Calculated properties

With r2SCAN+rVV10, we obtain for phosphorus triiodide (PI3) [P63] an energy above hull of 12 meV/atom, a cohesive energy of 2.03 eV/atom, a density of 4.33 g/cm³ and a formation energy with spin-orbit coupling of -0.047 eV/atom. When it is measured, the density is 4.18 g/cm³ (hexagonal, X-ray density) and the formation enthalpy is -10.9 kcal/mol (298 K, relative to white phosphorus).
With r2SCAN+rVV10, we obtain for C28H26N4NiO10 [P-1] a site moments (Ni) of 1.65 μB.
With r2SCAN meta-GGA, we obtain for Na3Li2IO6 [C2/m] an electron effective mass of 0.56 electron masses.
With r2SCAN meta-GGA, we obtain for NaBiWTeO8 [I-4] a nearest neighbours (W–O) of 1.79 Å, a nearest neighbours (Te–O) of 1.83 Å, a nearest neighbours (Bi–O) of 2.45 Å and a nearest neighbours (Na–O) of 2.48 Å.